Calculated properties

Task: estimate the HSE06 result for IrO5V (C2/c).
Answer: computed smallest valence-to-conduction band separation at the same k-point 1.33 eV

Task: estimate the HSE06 result for C28H20N2O4 (P-1).
Answer: computed smallest valence-to-conduction band separation at the same k-point 3.24 eV and computed Eg (with SOC) 3.11 eV

Task: estimate the HSE06 result for Au7Ba4BiF32 (P1).
Answer: computed smallest valence-to-conduction band separation at the same k-point 4.17 eV and computed Eg (with SOC) 4.24 eV

Task: estimate the r2SCAN+rVV10 result for Fr5NbO4F2 (Amm2).
Answer: computed smallest valence-to-conduction band separation at the same k-point 3.57 eV, computed Eg (with SOC) 3.55 eV and computed lowest direct energy gap with spin–orbit effects 3.55 eV

Task: estimate the HSE06 result for Cs2Sc2ZrSe6 (C2/m).
Answer: computed smallest valence-to-conduction band separation at the same k-point 2.56 eV, computed Eg (with SOC) 1.71 eV and computed lowest direct energy gap with spin–orbit effects 2.38 eV

Experimentally, CaO4V2 (calcium ferrite type, Pnma) has an optical gap of 0.07 eV (polycrystal, onset of interband conductivity, optical conductivity).
Q: What does r2SCAN+U give for CaO4V2 (C2221)?
A: The computed smallest valence-to-conduction band separation at the same k-point is 1.40 eV.

Task: estimate the HSE06 result for LiYHf2N4 (Cmcm).
Answer: computed smallest valence-to-conduction band separation at the same k-point 1.46 eV, computed Eg (with SOC) 1.03 eV and computed lowest direct energy gap with spin–orbit effects 1.47 eV

Q: What does r2SCAN give for AmK5Mo4O16 (P2/m)?
A: The computed smallest valence-to-conduction band separation at the same k-point is 0.75 eV and the computed Eg (with SOC) is 0.54 eV.